| compound | space group | theory | ⟨ħω_LO⟩ [meV] |
|---|---|---|---|
| K2GeAs2 | Ibam | r2SCAN+rVV10 and r2SCAN | 20 |
| Ca3SnH2 | Cmcm | DFT-r2SCAN | 29 |
| Ba2PdHfO6 | Fm-3m | DFT-r2SCAN | 64 |
| silicon diselenide | I4/mcm | r2SCAN+rVV10 and r2SCAN | 50 |
| cryolite-type Na3ScCl6 | - | DFT-r2SCAN | 27 |
| jeppeite (potassium hexatitanate) | - | DFT-r2SCAN | 85 |
| Hf2N2S | P-3m1 | DFT-r2SCAN | 60 |
| Mg3MoN4 | C2/m | DFT-r2SCAN | 81 |